Task: estimate the r2SCAN+rVV10 result for Cs2PaAt6 (Fm-3m).
Answer: size of the spin moment per protactinium atom with spin-orbit interaction included 1.00 Bohr magnetons

Task: estimate the r²SCAN result for Pd5PtCu4 (P4/mmm).
Answer: size of the spin moment per palladium atom with spin-orbit interaction included 0.00 Bohr magnetons and size of the spin moment per platinum atom with spin-orbit interaction included 0.00 Bohr magnetons

Q: What does r²SCAN give for Eu(TeO3)Br (Pnma)?
A: The size of the spin moment per europium atom with spin-orbit interaction included is 5.91 Bohr magnetons and the spin contribution to the total magnetic moment with SOC is 5.98 μB per formula unit.

Task: estimate the r2SCAN+U result for Mn2PaTaO8 (Imm2).
Answer: size of the spin moment per manganese atom with spin-orbit interaction included 3.18 Bohr magnetons and spin contribution to the total magnetic moment with SOC 8.00 μB per formula unit

Task: estimate the r2SCAN+rVV10 result for KPu2Br5 (Immm).
Answer: size of the spin moment per plutonium atom with spin-orbit interaction included 5.14 Bohr magnetons

Task: estimate the r²SCAN result for Fe2As3Te (Pm).
Answer: size of the spin moment per iron atom with spin-orbit interaction included 1.22 Bohr magnetons and spin contribution to the total magnetic moment with SOC 0.06 μB per formula unit

Task: estimate the r2SCAN+U result for SnMo(PO4)2 (C2/m).
Answer: size of the spin moment per molybdenum atom with spin-orbit interaction included 1.09 Bohr magnetons

Task: estimate the r²SCAN result for Fr2NaEuF6 (Fm-3m).
Answer: size of the spin moment per europium atom with spin-orbit interaction included 5.85 Bohr magnetons and spin contribution to the total magnetic moment with SOC 5.97 μB per formula unit

Task: estimate the r²SCAN result for CrSn2 (Fddd).
Answer: size of the spin moment per chromium atom with spin-orbit interaction included 3.29 Bohr magnetons

Q: What does r2SCAN+U give for NaNpSn2I8 (P2/m)?
A: The size of the spin moment per neptunium atom with spin-orbit interaction included is 3.74 Bohr magnetons and the spin contribution to the total magnetic moment with SOC is 3.89 μB per formula unit.

Q: What does r²SCAN give for Hf2CrPd9 (P4/mmm)?
A: The size of the spin moment per chromium atom with spin-orbit interaction included is 3.52 Bohr magnetons.

Task: estimate the r²SCAN result for Pd5Pt2Au2 (P-1).
Answer: size of the spin moment per palladium atom with spin-orbit interaction included 0.00 Bohr magnetons, size of the spin moment per platinum atom with spin-orbit interaction included 0.00 Bohr magnetons and spin contribution to the total magnetic moment with SOC 0.00 μB per formula unit

Q: What does r2SCAN+rVV10 give for RbBe2PuCl8 (R-3)?
A: The size of the spin moment per plutonium atom with spin-orbit interaction included is 4.56 Bohr magnetons and the spin contribution to the total magnetic moment with SOC is 4.86 μB per formula unit.

Q: What does r²SCAN give for Na4Ce3SnS8 (R-3m)?
A: The size of the spin moment per cerium atom with spin-orbit interaction included is 0.70 Bohr magnetons and the spin contribution to the total magnetic moment with SOC is 0.66 μB per formula unit.

Task: estimate the r2SCAN+U result for Sr2TaWO6 (Fm-3m).
Answer: size of the spin moment per tungsten atom with spin-orbit interaction included 1.29 Bohr magnetons

Task: estimate the r2SCAN+rVV10 result for BiMn4Se8 (R-3m).
Answer: size of the spin moment per bismuth atom with spin-orbit interaction included 0.15 Bohr magnetons, size of the spin moment per selenium atom with spin-orbit interaction included 0.13 Bohr magnetons and spin contribution to the total magnetic moment with SOC 14.92 μB per formula unit

Task: estimate the r²SCAN result for HfZrBi (I4mm).
Answer: size of the spin moment per zirconium atom with spin-orbit interaction included 0.19 Bohr magnetons

Q: What does r²SCAN give for IrPd5 (Cmmm)?
A: The size of the spin moment per iridium atom with spin-orbit interaction included is 0.22 Bohr magnetons, the size of the spin moment per palladium atom with spin-orbit interaction included is 0.08 Bohr magnetons and the spin contribution to the total magnetic moment with SOC is 0.61 μB per formula unit.

Task: estimate the r²SCAN result for U2Ta3Ge4 (Pnma).
Answer: size of the spin moment per uranium atom with spin-orbit interaction included 1.99 Bohr magnetons

Q: What does r²SCAN give for MnSn2S4 (Imma)?
A: The size of the spin moment per manganese atom with spin-orbit interaction included is 4.10 Bohr magnetons and the spin contribution to the total magnetic moment with SOC is 4.18 μB per formula unit.

Q: What does r2SCAN+rVV10 give for NaU2O2Br6 (Immm)?
A: The size of the spin moment per uranium atom with spin-orbit interaction included is 1.14 Bohr magnetons.

Task: estimate the r²SCAN result for RhPdPt6 (P4/mmm).
Answer: size of the spin moment per rhodium atom with spin-orbit interaction included 0.82 Bohr magnetons, size of the spin moment per palladium atom with spin-orbit interaction included 0.17 Bohr magnetons, size of the spin moment per platinum atom with spin-orbit interaction included 0.26 Bohr magnetons and spin contribution to the total magnetic moment with SOC 2.44 μB per formula unit

Q: What does r2SCAN+rVV10 give for Mn2PaSe6 (C2/m)?
A: The size of the spin moment per manganese atom with spin-orbit interaction included is 3.62 Bohr magnetons, the size of the spin moment per protactinium atom with spin-orbit interaction included is 0.17 Bohr magnetons and the spin contribution to the total magnetic moment with SOC is 7.00 μB per formula unit.

Task: estimate the r2SCAN+rVV10 result for Rb2NpPu2Se6 (C2/m).
Answer: size of the spin moment per neptunium atom with spin-orbit interaction included 3.03 Bohr magnetons, size of the spin moment per plutonium atom with spin-orbit interaction included 4.60 Bohr magnetons and spin contribution to the total magnetic moment with SOC 12.57 μB per formula unit